Simulation summary

1. cotunnite-type CaH$_{2}$ in Pnma: MS2 E$_{f}$ -0.69 eV atom⁻¹ [experimental value: formation enthalpy -189 kJ/mol (298.15 K)]
2. CdZnTe2 in Cm, Zn on Cd's site, site 2a at 0 0 0, in the growth that favours it most: r2SCAN+rVV10 with HSE06 band edges ΔH$_{f}$ (E$_{F}$ = E$_{VBM}$ + E$_{g}$/2) 0.03 eV
3. CuPd$_{2}$Sc in I4/mmm: PBEsol lowest zone-centre optic mode frequency (negative when imaginary) 126.3 cm⁻¹, ρ$_{ph}$(300 K) in the ab plane 9.427 μΩ·cm, c-axis ρ$_{e}$-ph at 300 K 4.979 μΩ·cm, total EPC strength λ 0.149, 300 K electron mean free path 19.42 nm
4. Mo$_{4}$Gd$_{2}$O$_{15}$ in P-1: r2SCAN G-modulus 33 GPa, elastic modulus 84 GPa
5. Sr3CoC3N3 in P63/m: HSE06 E$_{f}$ -0.58 eV atom⁻¹
6. Al$_{2}$BiLaO$_{6}$ in Imm2: r2SCAN largest squared coupling factor of the longitudinal thickness mode 10.82 %, maximum longitudinal piezoelectric strain coefficient 18.9 pC/N, e$_{33}$,max 3.49 C/m², maximum effective transverse piezoelectric coefficient e$_{31}$,f 2.10 C/m², highest longitudinal piezoelectric g constant 35.0 mV m/N, maximum energy harvesting figure of merit e$_{31}$,f²/ε 7.7 GPa
7. U4Ni11Ga20 in C2/m: r2SCAN Fermi-level DOS projected onto U 6d orbitals (per eV per U atom) 0.33, Fermi-level DOS projected onto U 5f orbitals (per eV per U atom) 1.61, Fermi-level DOS projected onto Ni 3d orbitals (per eV per Ni atom) 0.38, Fermi-level DOS projected onto Ga 4s orbitals (per eV per Ga atom) 0.026, Fermi-level DOS projected onto Ga 4p orbitals (per eV per Ga atom) 0.17
8. orthorhombic CaCl5NaRb2 in Cmcm: r2SCAN+rVV10 formation energy relative to the convex hull 33 meV atom⁻¹, atomization energy per atom 3.71 eV atom⁻¹, calculated density 2.70 g cm⁻³